DFT results

- Sc2Co3Zn (space group P63/mmc): r²SCAN average Sc Bader charge 1.47 e, average Co Bader charge -0.78 e, average Zn Bader charge -0.61 e